When cubic nickel boride (Ni2B) (No. 225) is calculated with r2SCAN, the elastic stiffness constant C11 is 520 GPa, the elastic stiffness constant C12 is 113 GPa and the elastic stiffness constant C44 is 40.5 GPa.
When tetragonal calcium manganese copper arsenide (Ca2MnCu3As4) (No. 115) is calculated with r2SCAN, the elastic stiffness constant C11 is 121 GPa, the elastic stiffness constant C12 is 63.3 GPa, the elastic stiffness constant C13 is 54.8 GPa, the elastic stiffness constant C33 is 142 GPa, the elastic stiffness constant C44 is 42.1 GPa and the elastic stiffness constant C66 is 25.0 GPa.
When Ba2MgIr4Ge4 (Cmcm) is calculated with r2SCAN, the elastic stiffness constant C44 is 35.7 GPa, the elastic stiffness constant C55 is 43.2 GPa and the elastic stiffness constant C66 is 49.0 GPa.
We ran r²SCAN+U+rVV10 on orthorhombic TiOBr (No. 59) and found that its elastic stiffness constant C44 is 11.2 GPa, its elastic stiffness constant C55 is 15.5 GPa and its elastic stiffness constant C66 is 47.0 GPa.
When tetragonal intermetallic Y2Ni3RhGa4 (No. 115) is calculated with r2SCAN, the elastic stiffness constant C11 is 170 GPa, the elastic stiffness constant C12 is 95.0 GPa, the elastic stiffness constant C13 is 114 GPa, the elastic stiffness constant C33 is 158 GPa, the elastic stiffness constant C44 is 50.0 GPa and the elastic stiffness constant C66 is 48.4 GPa.
When Gd5Ru19P12 (P-62m) is calculated with r2SCAN, the elastic stiffness constant C11 is 340 GPa, the elastic stiffness constant C12 is 191 GPa, the elastic stiffness constant C13 is 153 GPa, the elastic stiffness constant C33 is 317 GPa and the elastic stiffness constant C44 is 123 GPa.
When monoclinic Mg2MoO4(SeO3) (No. 4) is calculated with r2SCAN, the elastic stiffness constant C46 is 5.7 GPa.
When tetragonal intermetallic MoCrRh2 (No. 139) is calculated with r2SCAN, the elastic stiffness constant C11 is 305 GPa, the elastic stiffness constant C12 is 186 GPa, the elastic stiffness constant C13 is 169 GPa, the elastic stiffness constant C33 is 410 GPa, the elastic stiffness constant C44 is 159 GPa and the elastic stiffness constant C66 is 175 GPa.
When Cu2HgSiSe3S (Cm) is calculated with r2SCAN, the elastic stiffness constant C44 is 35.3 GPa, the elastic stiffness constant C55 is 35.9 GPa, the elastic stiffness constant C66 is 17.3 GPa, the elastic stiffness constant C15 is -0.4 GPa, the elastic stiffness constant C25 is -0.5 GPa and the elastic stiffness constant C35 is -1.6 GPa.
We ran r2SCAN on tetragonal intermetallic NiRu4Ga5 (No. 123) and found that its elastic stiffness constant C11 is 302 GPa, its elastic stiffness constant C12 is 175 GPa, its elastic stiffness constant C13 is 162 GPa, its elastic stiffness constant C33 is 327 GPa, its elastic stiffness constant C44 is 108 GPa and its elastic stiffness constant C66 is 121 GPa.
When monoclinic titanium niobium telluride (TiNbTe4) (No. 10) is calculated with r²SCAN+rVV10, the elastic stiffness constant C46 is 6.2 GPa.
We ran r2SCAN on Mn5Co6Si (Immm) and found that its elastic stiffness constant C11 is 409 GPa, its elastic stiffness constant C12 is 157 GPa, its elastic stiffness constant C13 is 78.7 GPa, its elastic stiffness constant C22 is 333 GPa, its elastic stiffness constant C23 is 155 GPa and its elastic stiffness constant C33 is 411 GPa.